Crystal	Symmetry	System	Method	Adsorption energy of O by a learned potential, on a structure that it relaxed and DFT didn't [eV]
Sc13Zr2N16	I4/mmm	(100) face, slab: large	learned potential, on a structure that it relaxed and DFT didn't	0.84